{"formula": "La₅Al", "sg": "Cmmm, no. 65", "xc": "r²SCAN", "unit-cell volume (Z = 2) [Å³]": 395.7}
{"formula": "CaVO₂", "sg": "Fd3̄m, no. 227", "xc": "r²SCAN", "cell volume (64 atoms) [Å³]": 734.1}
{"formula": "hexagonal close-packed Ti", "xc": "r²SCAN", "unit cell volume (2 atoms) [Å³]": 34.59}
{"formula": "Rb2CdI3Cl", "sg": "Immm", "xc": "r²SCAN", "conventional cell volume [Å³]": 578.0, "number of atoms in the cell": 14, "volume per atom [Å³]": 41.29}
{"formula": "BaMn₂Al₂", "sg": "I4/mmm, no. 139", "xc": "GGA-PBEsol", "volume of the unit cell (Z = 2) [Å³]": 214.9}
{"formula": "Pb₂SnTiO₆", "sg": "Pmm2, no. 25", "xc": "GGA-PBEsol", "conventional cell volume [Å³]": 143.5, "number of atoms in the cell": 10, "volume per atom [Å³]": 14.35}
{"formula": "Y₃InO₆", "sg": "Pc, no. 7", "xc": "r²SCAN", "unit cell volume [Å³]": 272.3, "number of formula units Z": 2, "volume per atom [Å³]": 13.62}
{"formula": "CsRbAl₂As₂O₇", "sg": "Imm2, no. 44", "xc": "r²SCAN", "unit cell volume [Å³]": 476.1, "number of atoms in the cell": 26}
{"formula": "TiCr₃C₂N₂", "sg": "C2/m, no. 12", "xc": "r²SCAN", "unit cell volume [Å³]": 138.0, "number of atoms in the cell": 16}
{"formula": "ScAuSn₅", "sg": "P4/mmm, no. 123", "xc": "GGA-PBEsol", "volume of the conventional unit cell (7 atoms) [Å³]": 171.8}
{"formula": "Hf₅Sn₃C", "sg": "P6₃/mcm, no. 193", "xc": "r²SCAN", "unit cell volume (18 atoms) [Å³]": 349.0, "volume per atom [Å³]": 19.39}
{"formula": "NiInC", "sg": "Pm, no. 6", "xc": "r²SCAN", "unit cell volume [Å³]": 1094, "number of formula units Z": 24}
{"formula": "hcp Li", "sg": "P6₃/mmc, no. 194", "xc": "GGA-PBE", "unit-cell volume [Å³]": 40.36, "number of atoms in the cell": 2}
{"formula": "CrMo₃Ru₂", "sg": "R3̄m, no. 166", "xc": "HSE12s", "volume of the unit cell (hexagonal axes, 18 atoms) [Å³]": 256.7}
{"formula": "PbTh₂O₅", "sg": "C2/m, no. 12", "xc": "r²SCAN+rVV10", "cell volume V [Å³]": 517.8, "number of formula units Z": 4}
{"formula": "KTiTaO5", "sg": "Pnma", "xc": "r²SCAN", "unit cell volume [Å³]": 450.2, "number of formula units Z": 4, "volume per atom [Å³]": 14.07}
{"formula": "Cs₂SnF₂I₄", "sg": "I4/mmm, no. 139", "xc": "r²SCAN", "unit-cell volume [Å³]": 745.1, "number of formula units Z": 2}
{"formula": "In₃AlAs₄", "sg": "Pmm2, no. 25", "xc": "SCAN+rVV10", "unit cell volume [Å³]": 212.4, "number of formula units Z": 1, "volume per atom [Å³]": 26.55}
{"formula": "BiMn2O5", "sg": "Pbam", "xc": "HSE", "conventional cell volume [Å³]": 370.9, "number of atoms in the cell": 32}
{"formula": "InCrFBr₂", "sg": "P4/mmm, no. 123", "xc": "r²SCAN", "unit cell volume [Å³]": 117.7, "number of formula units Z": 1}
{"formula": "Mg₃Zn₃S₂Se₄", "sg": "Cm, no. 8", "xc": "HSE", "unit cell volume [Å³]": 565.0, "number of atoms in the cell": 24}
{"formula": "Ga2InSb2", "sg": "P-3m1", "xc": "GGA-PBEsol", "volume of the unit cell [Å³]": 132.3, "number of formula units Z": 1}
{"formula": "hcp Ar", "sg": "P6₃/mmc, no. 194", "xc": "r²SCAN+D3(BJ)", "volume of the conventional unit cell [Å³]": 74.25, "number of atoms in the cell": 2, "volume per atom [Å³]": 37.12}
{"formula": "IrCu₇", "sg": "Pmmm, no. 47", "xc": "r²SCAN", "conventional cell volume [Å³]": 95.12, "number of formula units Z": 1, "volume per atom [Å³]": 11.89}